When a zinc vacancy (V_Zn) in F5 Rh1 Zn1 [No. 15] (optimal growth conditions for forming the defect) is calculated with r2SCAN with HSE06 band edges (remark: further charges may be stable), the formation energy (charge -1, Fermi level at VBM) is 1.85 eV and the formation energy (charge -2, Fermi level at VBM) is 3.81 eV.

When a zinc atom occupying a gallium lattice site (Zn_Ga) in Ga2 Ge1 Mg1 N4 [No. 121] (optimal growth conditions for forming the defect) is calculated with r2SCAN with HSE06 band edges (remark: further charges may be stable), the formation energy (charge 0, Fermi level at VBM) is 2.52 eV and the formation energy (charge -1, Fermi level at VBM) is 3.27 eV.

We ran r2SCAN+rVV10 with HSE06 band edges on a selenium-on-indium antisite (Se_In) in In1 Sc1 Se2 [No. 160] (optimal growth conditions for forming the defect) and found that its formation energy (charge 0, Fermi level at VBM) is 1.65 eV and its formation energy (charge -1, Fermi level at VBM) is 1.65 eV.

When an oxygen-on-chlorine antisite (O_Cl) in Bi2 Cl1 Er1 O4 [No. 123] (optimal growth conditions for forming the defect) is calculated with r2SCAN with HSE06 band edges, the formation energy (charge +1, Fermi level at VBM) is 0.75 eV, the formation energy (charge 0, Fermi level at VBM) is 1.62 eV and the formation energy (charge -1, Fermi level at VBM) is 2.57 eV.

When a molybdenum vacancy (V_Mo) in double perovskite Ba2ZnMoO6 (optimal growth conditions for forming the defect) is calculated with r2SCAN with HSE06 band edges, the formation energy (charge +3, Fermi level at VBM) is 0.97 eV, the formation energy (charge +1, Fermi level at VBM) is 4.61 eV, the formation energy (charge -1, Fermi level at VBM) is 8.32 eV, the formation energy (charge -2, Fermi level at VBM) is 10.36 eV and the formation energy (charge -3, Fermi level at VBM) is 12.80 eV.

We ran r2SCAN+rVV10 with HSE06 band edges on silicon on a lattice site (Si_P) in fibrous red elemental phosphorus [No. 2] (2i site at (0.08, 0.42, 0.07), under the growth conditions most favorable for the defect) and found that its formation energy (charge +1, Fermi level at VBM) is 0.43 eV, its formation energy (charge 0, Fermi level at VBM) is 1.25 eV and its formation energy (charge -1, Fermi level at VBM) is 2.52 eV.

When the bromine self-interstitial (Br_i) in thorium nitride bromide (ThNBr) [No. 129] (optimal growth conditions for forming the defect) is calculated with r2SCAN+rVV10 with HSE06 band edges, the formation energy (charge +1, Fermi level at VBM) is 4.48 eV, the formation energy (charge 0, Fermi level at VBM) is 5.01 eV and the formation energy (charge -1, Fermi level at VBM) is 5.69 eV.

We ran r2SCAN with HSE06 band edges on a Nd dopant on a Sn site in Ga4SnO7 [No. 31] (defect formation energy minimized over growth conditions) (remark: further charges may be stable) and found that its formation energy (charge +1, Fermi level at VBM) is -1.42 eV.

We ran r2SCAN with HSE06 band edges on an interstitial hydrogen atom (H_i) in Be1 Cd4 S5 [No. 82] (optimal growth conditions for forming the defect) and found that its formation energy (charge +1, Fermi level at VBM) is 0.15 eV and its formation energy (charge -1, Fermi level at VBM) is 4.23 eV.

We ran r2SCAN with HSE06 band edges on an indium atom occupying a cadmium lattice site (In_Cd) in wurtz-stannite Ag2CdGeS4 (optimal growth conditions for forming the defect) and found that its formation energy (charge +1, Fermi level at VBM) is -0.75 eV and its formation energy (charge -1, Fermi level at VBM) is 2.65 eV.

When Ce on Bi's site in tetradymite (Bi2Te2S) (in the growth that favours it most) is calculated with r2SCAN+rVV10 with HSE06 band edges (remark: further charges may be stable), the formation energy (charge +1, Fermi level at VBM) is 0.84 eV and the formation energy (charge 0, Fermi level at VBM) is 0.96 eV.

When a sodium-on-tin antisite (Na_Sn) in Na1 O12 P3 Sn2 [No. 167] (optimal growth conditions for forming the defect) is calculated with r2SCAN with HSE06 band edges, the formation energy (charge -2, Fermi level at VBM) is 9.05 eV and the formation energy (charge -3, Fermi level at VBM) is 12.39 eV.

When a beryllium-on-zinc antisite (Be_Zn) in Be1 Ge2 N4 Zn1 [No. 82] (Δμ from equilibrium with the host's decomposition products) is calculated with r2SCAN with HSE06 band edges (remark: Its formation energy is below zero at every Fermi level, so either the crystal takes up this defect in bulk, or a competing phase that would limit it isn't listed), the formation energy (charge 0, Fermi level at VBM) is -0.11 eV.

When a tellurium atom occupying an arsenic lattice site (Te_As) in As1 Rh1 Sb1 [No. 14] (optimal growth conditions for forming the defect) is calculated with r2SCAN with HSE06 band edges (remark: further charges may be stable), the formation energy (charge +1, Fermi level at VBM) is 0.12 eV and the formation energy (charge 0, Fermi level at VBM) is 0.70 eV.

We ran r2SCAN with HSE06 band edges on O on P's site in arsenopyrite-type RhP2 [P21/c] (site 4e at 0.34 0.62 0.13, in the growth that favours it most) (remark: further charges may be stable) and found that its formation energy (charge +1, Fermi level at VBM) is 1.26 eV, its formation energy (charge 0, Fermi level at VBM) is 1.79 eV, its formation energy (charge -1, Fermi level at VBM) is 2.73 eV and its formation energy (charge -3, Fermi level at VBM) is 4.53 eV.

We ran r2SCAN with HSE06 band edges on F on O's site in monoclinic WO3 [P21/c] (site 4e at 0.02 0.24 0.74, in the growth that favours it most) (remark: further charges may be stable) and found that its formation energy (charge +1, Fermi level at VBM) is -2.84 eV.

When the antimony self-interstitial (Sb_i) in S3 Sb1 Y1 [No. 11] (optimal growth conditions for forming the defect) is calculated with r2SCAN+rVV10 with HSE06 band edges (remark: further charges may be stable), the formation energy (charge +3, Fermi level at VBM) is -0.31 eV, the formation energy (charge +2, Fermi level at VBM) is 1.06 eV and the formation energy (charge +1, Fermi level at VBM) is 0.98 eV.

We ran r2SCAN with HSE06 band edges on a phosphorus-on-gallium antisite (P_Ga) in Ga2 P1 Sb1 [No. 122] (optimal growth conditions for forming the defect) and found that its formation energy (charge +2, Fermi level at VBM) is 1.47 eV, its formation energy (charge +1, Fermi level at VBM) is 1.88 eV, its formation energy (charge 0, Fermi level at VBM) is 2.64 eV, its formation energy (charge -1, Fermi level at VBM) is 3.90 eV and its formation energy (charge -2, Fermi level at VBM) is 5.27 eV.

When Mg on Cu's site in Cu2HgSnTe2Se2 [C2] (in the growth that favours it most) is calculated with r2SCAN+rVV10 with HSE06 band edges, the formation energy (charge +1, Fermi level at VBM) is 0.34 eV and the formation energy (charge 0, Fermi level at VBM) is 0.71 eV.

We ran r2SCAN+rVV10 with HSE06 band edges on an interstitial hydrogen atom (H_i) in cesium hexaiodotellurate(IV) (Cs2TeI6) [No. 225] (optimal growth conditions for forming the defect) (remark: further charges may be stable) and found that its formation energy (charge +1, Fermi level at VBM) is 0.68 eV, its formation energy (charge 0, Fermi level at VBM) is 1.69 eV and its formation energy (charge -1, Fermi level at VBM) is 3.70 eV.

When a nickel atom occupying an indium lattice site (Ni_In) in Al1 As8 In7 [No. 216] (4a (0, 0, 0), allowed μ_i giving the lowest defect ΔH_f) is calculated with r2SCAN+rVV10 with HSE06 band edges, the formation energy (charge 0, Fermi level at VBM) is 1.53 eV, the formation energy (charge -1, Fermi level at VBM) is 1.91 eV and the formation energy (charge -2, Fermi level at VBM) is 3.19 eV.

We ran r2SCAN with HSE06 band edges on the hydrogen self-interstitial (H_i) in Cu1 H3 Na2 [No. 64] (Δμ from equilibrium with the host's decomposition products) and found that its formation energy (charge +1, Fermi level at VBM) is -0.31 eV, its formation energy (charge 0, Fermi level at VBM) is 1.43 eV and its formation energy (charge -1, Fermi level at VBM) is 3.25 eV.

When a tin vacancy (V_Sn) in Pt2 Si1 Sn1 Ti2 [No. 6] (Wyckoff position 1b at (0.37, 0.5, 0.62), most favourable chemical potential limit for the defect) is calculated with r2SCAN with HSE06 band edges (remark: further charges may be stable), the formation energy (charge +2, Fermi level at VBM) is 2.42 eV, the formation energy (charge +1, Fermi level at VBM) is 2.72 eV, the formation energy (charge 0, Fermi level at VBM) is 3.33 eV, the formation energy (charge -1, Fermi level at VBM) is 4.09 eV and the formation energy (charge -2, Fermi level at VBM) is 5.03 eV.

When interstitial In in InN [F-43m] (in equilibrium with the phases into which the crystal would decompose) is calculated with r2SCAN with HSE06 band edges (remark: further charges may be stable), the formation energy (charge +2, Fermi level at VBM) is 1.66 eV, the formation energy (charge +1, Fermi level at VBM) is 2.10 eV and the formation energy (charge 0, Fermi level at VBM) is 2.57 eV.

We ran r2SCAN with HSE06 band edges on the beryllium self-interstitial (Be_i) in Be1 Se2 Zn1 [No. 122] (optimal growth conditions for forming the defect) (remark: further charges may be stable) and found that its formation energy (charge +2, Fermi level at VBM) is -0.61 eV, its formation energy (charge +1, Fermi level at VBM) is 1.87 eV, its formation energy (charge 0, Fermi level at VBM) is 4.16 eV, its formation energy (charge -1, Fermi level at VBM) is 7.13 eV, its formation energy (charge -2, Fermi level at VBM) is 10.10 eV and its formation energy (charge -3, Fermi level at VBM) is 14.37 eV.

When a fluorine atom occupying a selenium lattice site (F_Se) in In6 Se7 [No. 11] (site 2e, (x, y, z) = (0.16, 0.25, 0.49), μ limit with the lowest defect E_form) is calculated with r2SCAN+rVV10 with HSE06 band edges, the formation energy (charge +1, Fermi level at VBM) is 0.35 eV and the formation energy (charge 0, Fermi level at VBM) is 0.66 eV.

When a boron atom occupying a silicon lattice site (B_Si) in spinel trisilicon tetranitride (8a (0.12, 0.12, 0.12), allowed μ_i giving the lowest defect ΔH_f) is calculated with r2SCAN with HSE06 band edges, the formation energy (charge +1, Fermi level at VBM) is 4.31 eV, the formation energy (charge 0, Fermi level at VBM) is 4.55 eV and the formation energy (charge -1, Fermi level at VBM) is 5.23 eV.

When a vanadium atom occupying a zinc lattice site in As3 Ge2 P1 Zn2 [No. 5] (optimal growth conditions for forming the defect) is calculated with r2SCAN with HSE06 band edges, the formation energy (charge +1, Fermi level at VBM) is 0.94 eV, the formation energy (charge 0, Fermi level at VBM) is 1.69 eV, the formation energy (charge -1, Fermi level at VBM) is 3.11 eV and the formation energy (charge -2, Fermi level at VBM) is 4.88 eV.

When the nitrogen self-interstitial (N_i) in B1 aluminium nitride (optimal growth conditions for forming the defect) is calculated with r2SCAN with HSE06 band edges, the formation energy (charge +2, Fermi level at VBM) is 5.37 eV, the formation energy (charge +1, Fermi level at VBM) is 5.56 eV, the formation energy (charge 0, Fermi level at VBM) is 6.71 eV, the formation energy (charge -1, Fermi level at VBM) is 8.95 eV and the formation energy (charge -3, Fermi level at VBM) is 21.70 eV.

We ran r2SCAN+rVV10 with HSE06 band edges on a gallium atom occupying a germanium lattice site (Ga_Ge) in Ge4 S1 Se3 [No. 2] (2i site at (0.24, 0.87, 0.38), under the growth conditions most favorable for the defect) and found that its formation energy (charge +1, Fermi level at VBM) is 0.87 eV, its formation energy (charge 0, Fermi level at VBM) is 1.18 eV and its formation energy (charge -1, Fermi level at VBM) is 1.63 eV.

We ran r2SCAN with HSE06 band edges on Te on Sb's site in ZrRhSb [F-43m] (in the growth that favours it most) (remark: further charges may be stable) and found that its formation energy (charge +1, Fermi level at VBM) is -0.94 eV and its formation energy (charge 0, Fermi level at VBM) is 0.55 eV.

When F on S's site in LaCuTeS [P21/c] (in the growth that favours it most) is calculated with r2SCAN with HSE06 band edges, the formation energy (charge +1, Fermi level at VBM) is 0.93 eV and the formation energy (charge 0, Fermi level at VBM) is 1.98 eV.